Simulation summary

Task: estimate the DFT-r2SCAN result for tetragonal La$_{2}$Zn$_{4}$Ga$_{3}$Si (space group P-4m2).
Answer: Poisson coefficient 0.29, volumetric mass density 6.68 g/cc and bulk modulus under hydrostatic loading 80.2 GPa